{"formula": "Bi3InTe6", "sg": "R3m", "xc": "r²SCAN + spin-orbit coupling", "remark": "The undoped crystal's own electrons and holes change the coefficient by 10 μV/K or more up to 10¹⁹ per cm³ at 300 K, up to 10²⁰ at 600 K and up to 10²⁰ at 900 K, and the second set's often at heavier doping and lower temperature too. Those values, of which some even have their sign reversed, hang on the gap, and on giving electrons and holes the same relaxation time. r2SCAN usually makes a gap too narrow. HSE06 gives these bands a gap of 0.03 eV", "undoped Seebeck coefficient (300 K) [μV/K]": -43, "undoped Seebeck coefficient (600 K) [μV/K]": -64}
{"formula": "LuBiO3", "sg": "C2/c", "case": "N on O's site, site 8f at 0.08 0.17 0.08, in the growth that favours it most", "xc": "r²SCAN with HSE06 band edges", "formation energy with Fermi level at valence band top (charge +2) [eV]": 0.87, "formation energy with Fermi level at valence band top (charge 0) [eV]": 3.81, "formation energy with Fermi level at valence band top (charge -1) [eV]": 5.43}
{"formula": "M-YTaO4", "sg": "C2/c", "case": "Y vacancy, in the growth that favours it most", "xc": "r²SCAN with HSE06 band edges", "formation energy with Fermi level at valence band top (charge +2) [eV]": 3.83, "formation energy with Fermi level at valence band top (charge -1) [eV]": 7.97, "formation energy with Fermi level at valence band top (charge -2) [eV]": 9.19, "formation energy with Fermi level at valence band top (charge -3) [eV]": 10.57}
{"formula": "YAu on GaAs(001)", "xc": "r2SCAN", "interface energy [J/m²]": -0.51}
{"formula": "Ce4Mn4Si3Ge", "sg": "I4mm", "xc": "PBEsol", "bulk modulus [GPa]": 93}
{"formula": "LaY2Mg", "sg": "Immm", "xc": "r2SCAN", "electrons outside the atoms per formula unit": 0.07}
{"formula": "Ni3Sb2Te2", "sg": "C2/m", "xc": "r2SCAN", "unscreened plasma energy of free electrons [eV]": 4.57, "least unscreened plasma energy over polarisations [eV]": 3.20, "lowest plasmon [eV]": 17.63, "plasmonic quality −ε1/ε2 at 633 nm": 0.50, "sunlight absorbed by an opaque piece [%]": 35, "daylight through a 10 nm film [%]": 26}
{"formula": "Pd6CuAg2", "sg": "C2/m", "xc": "r2SCAN", "field gradient Vzz (Cu) [×10²¹ V/m²]": 0.64, "field gradient's asymmetry (Cu)": 0.96, "quadrupole coupling size (Cu) [MHz]": 3.39, "highest NQR line (Cu) [MHz]": 1.94, "field gradient Vzz (Ag) [×10²¹ V/m²]": -0.85, "field gradient's asymmetry (Ag)": 0.49}
{"formula": "KHgI", "sg": "P4/nmm", "xc": "r²SCAN+rVV10", "electron density of states mass [m_e]": 0.80, "effective density of conduction states at 300 K [per cm³]": 1.8e+19, "distance to the next conduction band [eV]": 0.00, "hole mass [m_e]": 0.38, "hole density of states mass [m_e]": 1.0, "effective density of valence states at 300 K [per cm³]": 2.5e+19}
{"formula": "PuOI", "sg": "P4/nmm", "xc": "r²SCAN+rVV10", "largest spin moment within a sphere [μB]": 4.37}
{"formula": "Rb2PuCl5", "sg": "Pnma", "xc": "r²SCAN+U", "electrons per atom (filled shells, Rb 4p)": 6.0, "band centre from the valence band top (filled shells, Rb 4p) [eV]": -9.71, "electrons per atom (filled shells, Pu 6d)": 1.8, "electrons per atom (filled shells, Pu 5f)": 5.2, "band centre from the valence band top (filled shells, Pu 5f) [eV]": -0.58, "electrons per atom (filled shells, Cl 3p)": 5.5}
{"formula": "BaCuAs", "sg": "P-6m2", "xc": "r²SCAN+rVV10 shifted to the HSE06 gap", "refractive index at long wavelengths": 3.37, "electronic permittivity": 11.3, "refractive index at 589 nm": 5.17, "birefringence at long wavelengths": 0.496, "birefringence at 589 nm": 1.140, "onset of direct absorption at 1 per μm [eV]": 1.48}